Computed values

Formula & Space group & System & Theory & Remark & Result \\
\hline
Li3O8PtSc3 & R-3m & - & r2SCAN shifted to the HSE06 gap & - & refractive index perpendicular to the c axis at 589 nm 2.12; index of refraction for c-polarized light (589 nm) 1.95 \\
CuNbO3 & C2/m & (110) surface, ending in O over O and NbO, from the bulk band edges & r2SCAN & - & surface IP 6.29 eV \\
beta-lithium orthophosphate & - & neutral Li vacancy, under Li-rich growth conditions, 2a site at x = 0, y = 0.16, z = 0 & r2SCAN & - & defect formation energy 5.75 eV \\
Ba8CuSi16 & Pm & - & r2SCAN & - & copper electric field gradient (Vzz) 10.4 ×10²¹ V/m²; copper electric field gradient (EFG) asymmetry parameter 0.45; modulus of the copper nuclear quadrupole coupling e²Qq/h 55.1 MHz; highest ν_NQR(Cu) 28.4 MHz \\
ordered Ni5Si0.5Ge0.5 & P-1 & - & r2SCAN & - & average DOS within approximately ±0.4 eV of the Fermi level 0.928 states/eV per atom; spin polarization near the Fermi level -48.75 %; largest local spin magnetic moment μ_spin 0.480 μB \\
Ir(111)–Si2N2O(110) (sinoite structure) interface & - & - & r2SCAN+rVV10 with HSE06 band edges & - & electron injection barrier 4.49 eV \\
amorphous W62Si38 & - & - & r2SCAN & a learned potential made the glass & Kubo–Greenwood electrical resistivity at 300 K 195 μΩ cm \\
Ti4Ni5Ag3Al4 & P-43m & - & PBEsol & - & bulk modulus B0 158 GPa \\